DFT results

SnCuMg [Pnma, no. 62] | r2SCAN+rVV10 | cell volume: 231.0 Å³ | number of formula units Z: 4
tellurium [Pm-3m, no. 221] | r2SCAN+D3(BJ) | cell volume V: 31.77 Å³ | number of atoms in the cell: 1
SnHgSe2 [Pmmn] | LDA | unit cell volume: 209.3 Å³ | number of formula units Z: 2
Zr$_2$BiKO$_6$ [Fm-3m, no. 225] | PET-MAD-S 1.6 (machine-learned potential) | volume of the conventional unit cell: 564.9 Å³ | number of formula units Z: 4 | volume per atom: 14.12 Å³
CdKSb [P4/nmm, no. 129] | r²SCAN | volume of the conventional unit cell (6 atoms): 193.1 Å³
Al$_4$FeMn [P4/mmm, no. 123] | MACE-MPA-0 (machine-learned potential) | unit cell volume (6 atoms): 76.21 Å³
Fe$_3$Ta$_3$O [Fd-3m, no. 227] | r²SCAN | unit cell volume (112 atoms): 1474 Å³
BiAgPI [R3m, no. 160] | MACE-MPA-0 (machine-learned potential) | unit cell volume (hexagonal axes): 338.6 Å³ | number of formula units Z: 3
vanadium(II) oxide [P6$_3$/mmc, no. 194] | r²SCAN | unit cell volume (Z = 2): 38.72 Å³ | volume per atom: 9.680 Å³
Na$_5$In$_3$O$_4$ [C2/m, no. 12] | MACE-MPA-0 (machine-learned potential) | unit-cell volume (Z = 2): 469.8 Å³
ordered MgSe$_{0.5}$Te$_{0.5}$ [R-3m, no. 166] | CHGNet 0.3.0 (machine-learned potential) | volume of the unit cell (hexagonal axes, 12 atoms): 286.6 Å³ | volume per atom: 23.88 Å³
InGa2N3 [I-4m2] | PET-OMat-S (machine-learned potential) | unit cell volume (12 atoms): 157.2 Å³
CuAs [P-3m1, no. 164] | r²SCAN | volume of the conventional unit cell: 70.47 Å³ | number of atoms in the cell: 4
Ga$_2$Ag$_2$Te$_3$S [C2, no. 5] | r2SCAN+rVV10 | unit cell volume: 442.1 Å³ | number of formula units Z: 2
UBi2 [P4/nmm] | HSE06 (remark: not the ground state) | volume of the conventional unit cell: 180.6 Å³ | number of atoms in the cell: 6
InGa2AlO6 [Pna21] | r2SCAN+rVV10 | volume of the conventional unit cell (40 atoms): 423.2 Å³
A15 vanadium-gallium | SCAN | unit cell volume: 106.8 Å³ | number of atoms in the cell: 8
Ba$_2$SbSnP [P2$_1$/m, no. 11] | PET-OMAD-S (machine-learned potential) | volume of the conventional unit cell: 367.2 Å³ | number of formula units Z: 2 | volume per atom: 36.72 Å³
Be$_2$SrP$_2$ [I4/mmm, no. 139] | GGA-PBEsol | volume of the unit cell: 163.2 Å³ | number of atoms in the cell: 10
AlScIn2N4 [Cm] | GGA-PBEsol | unit cell volume: 179.3 Å³ | number of formula units Z: 2
Ag$_2$Pd [P-3m1, no. 164] | r²SCAN | unit cell volume: 49.05 Å³ | number of atoms in the cell: 3
Ga8P5As3 [Pm] | SevenNet-0+D3(BJ) (machine-learned potential) | unit cell volume (16 atoms): 337.7 Å³ | volume per atom: 21.10 Å³
NpCeSr$_2$As$_4$ [P2/m, no. 10] | r2SCAN+rVV10 | volume of the unit cell: 224.6 Å³ | number of formula units Z: 1
Ti3Ni4 [R-3] | GGA-PBE | unit cell volume (hexagonal axes, Z = 6): 554.3 Å³
Ni$_3$Sb [Pm-3m, no. 221] | LDA | cell volume V: 48.88 Å³ | number of formula units Z: 1 | volume per atom: 12.22 Å³
strontium hydride iodide [P4/nmm, no. 129] | r2SCAN+rVV10 | unit-cell volume: 155.2 Å³ | number of formula units Z: 2
GaIn$_2$AsSb$_2$ [Imm2, no. 44] | GGA-PBE | unit-cell volume: 383.0 Å³ | number of formula units Z: 2
Al$_5$P$_4$Sb [I-4, no. 82] | GFN1-xTB (tight binding) | conventional cell volume: 437.1 Å³ | number of formula units Z: 2
Ca2AuCu4As3 [P-4m2] | r²SCAN | volume of the unit cell (10 atoms): 176.5 Å³
Mn$_2$DySr$_3$O$_8$ [Amm2, no. 38] | r²SCAN | cell volume V (Z = 2): 356.4 Å³ | volume per atom: 12.73 Å³
IrSbTe4 [P-1] | r2SCAN+rVV10 | unit cell volume (Z = 2): 336.6 Å³
Tl$_2$Sb$_3$Te$_6$ [C2/m, no. 12] | r2SCAN+rVV10 | conventional cell volume: 741.2 Å³ | number of formula units Z: 2